DFT results

At the DFT-r2SCAN level, Al31 Co1 O48 in R3 shows a volume of the conventional unit cell (hexagonal axes) of 2040 Å³ and a number of formula units Z of 3. At the DFT-r2SCAN level, Ni1 Si5 in P-3m1 shows a volume of the conventional unit cell of 206.2 Å³, a number of formula units Z of 2 and a volume per atom of 17.18 Å³. According to DFT-PBEsol, F6 Hf1 Li2 in P312 has a volume of the conventional unit cell (Z = 1) of 103.7 Å³. At the r2SCAN+SOC level, BaMgPdAl in R3m shows a volume of the conventional unit cell (hexagonal axes, Z = 3) of 327.8 Å³. According to r2SCAN+rVV10, Cr1 Li1 Te2 in P-3m1 has a volume of the conventional unit cell of 92.32 Å³ and a number of formula units Z of 1. At the DFT-PBE level, Ta2OsB2 in P4/mbm shows a volume of the conventional unit cell (Z = 2) of 120.4 Å³ and a volume per atom of 12.04 Å³. According to DFT-r2SCAN, Ba1 Cu2 Se2 in I4/mmm has a volume of the conventional unit cell of 215.0 Å³ and a number of formula units Z of 2. At the SevenNet-l3i5 (machine-learned potential) level, Ge1 Hf1 O4 in P-4m2 shows a volume of the conventional unit cell of 65.04 Å³ and a number of formula units Z of 1. At the PET-OMat-S (machine-learned potential) level, TiNb3Ru6Al2 in P-3m1 shows a volume of the conventional unit cell (Z = 1) of 180.7 Å³ and a volume per atom of 15.06 Å³. At the Stillinger-Weber (force field) level, S2 Se1 Te1 Zn4 in R3m shows a volume of the conventional unit cell (hexagonal axes) of 550.0 Å³ and a number of atoms in the cell of 24. According to rev-vdW-DF2, Mo1 Re1 S4 in Pmma has a volume of the conventional unit cell (Z = 2) of 211.2 Å³. According to DFT (LDA), H6 Ni1 Sr1 in R-3m has a volume of the conventional unit cell (hexagonal axes) of 204.8 Å³ and a number of atoms in the cell of 24. According to HSE03, Ag1 Al1 Mg1 Te3 in Cm has a volume of the conventional unit cell (12 atoms) of 383.5 Å³. At the DFT-PBEsol level, Ba1 O6 Sn1 Zr2 in P4/mmm shows a volume of the conventional unit cell (Z = 1) of 144.1 Å³. According to DFT-r2SCAN, InSbO4 in I-4 (remark: doubtful: it relaxed to a cell whose proportions differ from the given one's by over 8%) has a volume of the conventional unit cell (Z = 2) of 265.9 Å³. According to r2SCAN+rVV10, Cs4SiTe4 in P-43n has a volume of the conventional unit cell of 3420 Å³ and a number of atoms in the cell of 72.